MACE-MPA-0 (machine-learned potential) predicts that Al2B3P4As in Cm has a unit-cell volume (20 atoms) of 306.9 Å³ and a volume per atom of 15.34 Å³.